Computed values

crystal & symmetry & case & theory & remark & result \\
\hline
AlTeI & No. 12 & - & r²SCAN+rVV10 & - & aluminum 3p occupation number per atom 1.8; tellurium 5s occupation number per atom 1.7; VBM-referenced center of mass of the occupied Te 5s partial DOS -10.50 eV; tellurium 5p occupation number per atom 4.3; VBM-referenced center of mass of the occupied Te 5p partial DOS -2.17 eV; iodine 5p occupation number per atom 5.3 \\
(100) Au4Pd3Y surface & No. 71 & 9.9 Å thick film & GAM & doubtful: it includes the strain energy of another functional's geometry & surface energy per unit area 1.04 J/m² \\
alpha-V2O5 & Pmmn & Cl on O's site, site 4e at 0.25 0.1 0.49 & r²SCAN+rVV10 with HSE06 band edges & further charges may be stable & ZPL energy for hole capture by the 0 charge state 2.72 eV; lattice reorganization energy λ (h⁺ capture, initial q = 0) 0.50 eV; mean energy of the phonons coupled to hole capture by a centre of charge 0 89 meV; Huang–Rhys factor (lower bound) for hole capture in the 0 charge state 5.6; classical barrier for nonradiative hole capture in charge state 0 2.50 eV; PL peak position for radiative hole capture by the 0 charge state 2.22 eV \\
In5Ru2Y4 & No. 10 & - & DFT (r2SCAN) & - & worst-axis ρ0λ 27.7 ×10⁻¹⁶ Ω m² \\
Cu3Ni3Sn2 & Fmmm & -3% biaxial strain in the (100) plane & OFR2 & - & mean density of states in a window of roughly ±0.2 eV centred on EF 0.506 states/eV per atom \\
vertical lead(II) oxide/PtTeS heterostructure of monolayers & - & - & HSE06 with r²SCAN's spin-orbit shift & unreliable, as it has next to no gap & theoretical bandgap of the bottom layer 1.23 eV; theoretical bandgap of the top layer 3.56 eV \\
C12H7ClFN3 & No. 2 & - & r²SCAN+rVV10 & - & C11 22.4 GPa; C12 9.0 GPa; C13 7.9 GPa; C22 14.4 GPa; C23 9.0 GPa; C33 41.5 GPa \\
Rh6CaGe3Sb & No. 187 & - & DFT (r2SCAN) & - & plasma energy 3.21 eV; root-mean-square Fermi velocity 4.50 ×10⁵ m/s; ρ0 × λ 22.5 ×10⁻¹⁶ Ω m²; minimum plasma frequency 3.12 eV; maximum plasma energy ħω_p 3.39 eV; electrical resistivity times electron mean free path (ρ·λ) for transport along the best axis 19.6 ×10⁻¹⁶ Ω m² \\
diniobium carbide (01−11) (anti-CdI2 type) covered by barium(110) & - & - & r²SCAN+rVV10 & - & work of separation W_sep 1.72 J/m²; work of adhesion (limited to the metal's work of cohesion) 0.80 J/m²; contact angle θ 0 °; interfacial distance 2.72 angstrom \\
(10-11) ZnK4As2 surface & No. 166 & - & r²SCAN+rVV10 & - & surface energy per unit area 0.27 J/m² \\
Cd2RbCs3H8 & No. 164 & - & DFT (r2SCAN) & - & average Bader volume of Cs 42.2 Å³; average Bader volume of Rb 28.4 Å³; average Bader volume of Cd 26.5 Å³; average Bader volume of H 15.3 Å³ \\
Pd5Mn3 & No. 65 & - & DFT (r2SCAN) & - & cell volume per atom 14.8 Å³ per atom \\